{"compound": "SmNiGe2", "space_group": "Cmcm", "method": "r²SCAN", "real part of the dielectric function at 633 nm": 2.0, "imaginary relative permittivity (2nk) at 633 nm": 17}
{"compound": "tetragonal BiPtCa4O", "space_group": "I4mm", "method": "r2SCAN+rVV10", "platinum 5d occupation number per atom": 9.6, "occupied Pt 5d band center relative to the Fermi level [eV]": -2.81, "bismuth 6s occupation number per atom": 1.8, "occupied Bi 6s band center relative to the Fermi level [eV]": -10.87, "bismuth 6p occupation number per atom": 4.9, "occupied Bi 6p band center relative to the Fermi level [eV]": -2.23}
{"compound": "Al2Mg3Si3O12 garnet", "system": "Ce_Mg center, under the most favorable growth conditions for the defect", "method": "r2SCAN with HSE06 band edges", "defect formation enthalpy with the Fermi energy at midgap [eV]": 0.58}
{"compound": "InGaAlAs3", "space_group": "Cm", "method": "HSE", "conduction-band effective mass [m0]": 0.07}
{"compound": "trigonal AuAlBa2", "space_group": "P3m1", "system": "constrained to the Ba2MgAu lattice", "method": "GGA-PBEsol", "phonon resistivity ρph perpendicular to c at T = 300 K [μΩ cm]": 146.3, "c-axis ρe-ph at 300 K [μΩ cm]": 220.6, "electron-phonon coupling constant λ": 0.929, "electron mean free path λ (300 K) [nm]": 1.973}
{"compound": "tetragonal Pd3Co2", "space_group": "I4/mmm", "method": "r²SCAN", "elastic shear modulus [GPa]": 59, "Young's modulus [GPa]": 161}
{"compound": "a-Si0.59Mg0.33B0.08O1.63", "method": "r²SCAN", "remark": "a learned potential made the glass", "εs": 5.746}
{"compound": "hexagonal GdHI2", "space_group": "P6_3/mmc", "method": "r2SCAN+rVV10", "electron density-of-states effective mass [m0]": 33, "CB effective density of states at 300 K [per cm³]": 4.8e+21, "energy separation to the next conduction band of the same spin [eV]": 0.00, "effective mass of a hole (m*h) [m0]": 1.2, "mh* (DOS) [m0]": 2.0, "effective density of states for holes at T = 300 K [per cm³]": 7.1e+19}